Computed values

DD-RSH-CAM with spin-orbit coupling run on Tl₂HgSnS₄ in #121 finished: calculated energy by which the lowest direct gap exceeds the band gap with the DD-RSH-CAM functional = 0.00 eV
DFT-r2SCAN run on ZnBeCr₄S₈ in #216 finished: magnetization M = 0.00 μ_B/atom
DFT-r2SCAN run on YAgS2 in R3m finished: crystallographic density Dx = 4.57 g/cm^3, E_hull (compound itself excluded from the hull) = 38 meV atom⁻¹, cohesive energy Ec = 4.75 eV per atom
VASP (PBEsol with hybrid band edges) run on WSe₂ doped to 10^20.7 cm⁻³ with niobium, grown at 500 °C in 10^0 bar of hydrogen with the anion chemical potential a fraction 0.6 of the way from the anion-poor to the anion-rich limit, and subsequently annealed at 500 °C finished: common logarithm of the number of holes per cubic centimeter = 20.70, log10 concentration at the solubility limit (at./cm³) = 21.35, dopant supersaturation = -0.112 eV
r2SCAN+rVV10 run on Rb5(ClO4)Cl4 in C2/m finished: volume = 24.0 Å³/atom
DFT-PBEsol run on beta-dimagnesium silicide, uniaxial strain ∥ [001]: +1.5% (remark: doubtful: the gap is so narrow that the bands may be crossed or inverted) finished: calculated Eg^dir = 1.789 eV [measured: unstrained Mg2Si (Fm-3m): smallest direct gap 2.17 eV]
a learned potential, on a structure that the potential relaxed and DFT didn't run on BeCO₃ (beryllium carbonate) in #59 finished: volume of the MLFF-optimized structure without DFT optimization = 9.28 Å³/atom, MLIP formation energy (MLIP-relaxed structure, no DFT relaxation) = -2.032 eV per atom, ML-potential decomposition energy (negative if stable, structure relaxed by the potential and not by DFT) = 146 meV atom⁻¹ [measured: BeCO3 (phase not stated): formation enthalpy -245 kcal/mol, or -2.12 eV/atom (298.15 K)]
r2SCAN+rVV10 run on Sn(NH3)2Br2 in Imm2 finished: magnetization M = 0.00 μ_B/atom
r2SCAN+rVV10 run on HgAu₂S₂ in #12 finished: crystallographic density Dx = 9.16 g/cm^3, cohesive energy Ec = 3.04 eV per atom
r2SCAN+rVV10 run on Ag3GaTe2I2 in P-4m2 finished: electron effective mass m* = 0.16 m0
HSE06 with spin-orbit coupling run on BaMgSn in #129 finished: bandgap calculated using HSE06 with SOC = 0.00 eV, E_inv (HSE06, negative for inverted bands) = -0.04 eV, topological bandgap Eg,topo (HSE06) = 0.00 eV
DFT-r2SCAN run on NiAs-type nickel monotelluride in #194 finished: compression modulus = 106 GPa [measured: bulk modulus 103 GPa]